Simulation summary

the titanium telluride Ti2Te3 [C2/m, no. 12] was studied in DFT-r2SCAN, where its cell length a equals 14.46 Å, its b equals 3.954 Å, its lattice parameter c equals 10.47 Å, its mass per unit volume equals 6.244 g/cm^3, its avg. NN distance rNN equals 2.749 Å and its conventional-cell β equals 121.8 degrees.
Within r2SCAN+rVV10 with HSE06 band edges, a vacancy on the N sublattice in strontium calcium bismuth nitride SrCa2BiN [P4/mmm, no. 123] (remark: further charges may be stable) is found to have a FWHM at 300 K of the luminescence from hole capture by a centre of charge +1 of 0.26 eV.
Ca6Pd5Sn [Immm] was studied in DFT-r2SCAN, where its palladium 4d occupation number per atom equals 9.7, its centre of gravity of the occupied Pd 4d states with respect to the Fermi energy equals -2.59 eV, its tin 5s occupation number per atom equals 1.7, its centre of gravity of the occupied Sn 5s states with respect to the Fermi energy equals -7.16 eV, its tin 5p occupation number per atom equals 3.7 and its centre of gravity of the occupied Sn 5p states with respect to the Fermi energy equals -1.83 eV.
Within DFT-HSE06, ZrMo2O8 [C2/c] is found to have a computed min. direct gap of 4.45 eV and a computed energy gap including spin-orbit interaction of 4.35 eV.
HfMnFe intermetallic [Imma, no. 74] was studied in DFT-r2SCAN, where its Hf 5d partial density of states at the Fermi level per eV per Hf atom equals 0.28, its Mn 3d partial density of states at the Fermi level per eV per Mn atom equals 0.66 and its Fe 3d partial density of states at the Fermi level per eV per Fe atom equals 0.51.
Within DFT-r2SCAN, the (0001) surface of Mn3Ir intermetallic [P63/mmc, no. 194] (top layer Mn3Ir, then Mn3Ir) is found to have a work function Φ of 4.6 eV.
A substitutional Ta impurity at the Zr site in ZrPO4F [C2/c, no. 15] was studied in r2SCAN with HSE06 band edges, where its (+1/0) thermodynamic transition level above the valence band edge equals 4.57 eV, its (+1/0) thermodynamic transition level below the conduction band edge equals 1.57 eV, its (0/-1) thermodynamic transition level above the valence band edge equals 5.69 eV and its (0/-1) thermodynamic transition level below the conduction band edge equals 0.45 eV.
Rb3AuSn4 [Pmmn] was studied in DFT-HSE06, where its computed min. direct gap equals 1.23 eV and its computed energy gap including spin-orbit interaction equals 0.95 eV.
A substitutional Ti impurity at the Ta site in TaNdNaKO5 [P4/nmm, no. 129] (at the chemical potential limit most favorable to the defect) was studied in r2SCAN with HSE06 band edges, where its formation energy E_f of the defect with charge +1 for a Fermi level at the top of the valence band equals 0.29 eV, its formation energy E_f of the defect with charge 0 for a Fermi level at the top of the valence band equals 1.05 eV and its formation energy E_f of the defect with charge -1 for a Fermi level at the top of the valence band equals 2.15 eV.
Within DFT-HSE06, the magnesium zinc mercury arsenide Mg4ZnHgAs4 [P3m1, no. 156] (uniaxial [0001] strain of -4.5%, laterally clamped) is found to have an avg. NN distance rNN of 2.650 Å, a shortest Mg nearest-neighbour distance of 2.566 Å and a longest Mg bond length in the first coordination shell of 2.974 Å.
Within DFT-r2SCAN, Ti4IrIn intermetallic [C2/m, no. 12] is found to have a C46 of 2.7 GPa.
Y2MnGa10 intermetallic [I4/mmm, no. 139] was studied in DFT-r2SCAN, where its ρλ along the worst axis equals 29.9 ×10⁻¹⁶ Ω m² and its spin polarization of the current equals -1 %.
Within r2SCAN+U+rVV10, MoO9HS2 [P21/c, no. 14] is found to have an energy above hull (E_hull) of 0.0 meV/atom and a mass per unit volume of 3.28 g/cm^3.
Hf3Au2In3 intermetallic [P-62m, no. 189] was studied in DFT-r2SCAN, where its unscreened intraband plasma energy equals 3.28 eV, its lowest principal unscreened plasma frequency equals 2.52 eV, its energy of the lowest plasmon mode equals 13.45 eV, its plasmonic figure of merit −ε′/ε″ at 633 nm equals 0.26, its solar-weighted absorptance of an optically thick sample equals 41 % and its visible light transmittance of a 10 nm film equals 25 %.
Within r2SCAN+rVV10 with HSE06 band edges, the Te self-interstitial in cadmium zinc telluride Cd3ZnTe4 [P-43m, no. 215] is found to have an unpaired-spin count for q = +1 of 1 and an unpaired-spin count for q = 0 of 0.00.
ScZrTiRu3 intermetallic [P4mm, no. 99] was studied in DFT-r2SCAN, where its mass per unit volume equals 8.42 g/cm^3, its signed distance to the hull of all other phases (positive above) equals 26 meV/atom, its cohesive energy of the solid equals 6.27 eV atom⁻¹ and its DOS at the Fermi level equals 0.29 per eV per atom.
Ca4CoSn8 intermetallic [Pmm2, no. 25] was studied in DFT-r2SCAN, where its N(EF) including spin-orbit coupling equals 0.50 per eV per atom.
Within DFT-r2SCAN, Ir2LaB2C [I4/mmm, no. 139] is found to have a C quadrupolar asymmetry parameter ηQ of 0.00.
the strontium fluoride SrF4 [C2/m, no. 12] was studied in DFT-r2SCAN, where its Pugh's ratio B/G equals 1.58, its compressional wave velocity equals 4.13 km s⁻¹, its speed of sound (transverse waves) equals 2.42 km s⁻¹, its average sound velocity equals 2.68 km s⁻¹, its ΘD equals 334 K and its minimum lattice thermal conductivity κ_min equals 0.87 W/(m K).
CuPd4Se8 [R-3m] was studied in DFT-r2SCAN, where its average Bader charge of Cu equals 0.52 e, its average Bader charge of Pd equals 0.32 e and its average Bader charge of Se equals -0.23 e.
Within DFT-r2SCAN, Mn2Pd5As [Pbam] is found to have an average Bader volume of Mn of 11.0 Å3, an average Bader volume of Pd of 16.6 Å3 and an average Bader volume of As of 15.2 Å3.
Within r2SCAN+U, FeNiSi2O6 [C2/c, no. 15] is found to have an electron effective mass along the b axis of 5.3 mₑ, an electron effective mass at 24° from the c axis of 22 mₑ and an electron effective mass me* at 8° to [101] of 42 mₑ.
the cobalt indium bromide Co2InBr8 [C2/m, no. 12] was studied in r2SCAN+U+rVV10, where its m*h,b equals 0.61 mₑ, its hole mass 16° off the bc-plane normal equals 7.4 mₑ and its hole effective mass at 16° from the c axis equals 22 mₑ.
the sodium magnesium titanium fluoride NaMg2TiF8 [Cmmm, no. 65] was studied in r2SCAN+U, where its formation enthalpy equals -3.6 eV atom⁻¹.